First-principles data

* monoclinic HfO2 [P2_1/c], nearest-neighbor Sr_{Hf}–Lu_{Hf} pair: HSE06 (remark: the host may rearrange around Lu_Hf–Sr_Hf(-1)) net spin moment (charge -1) 0 μB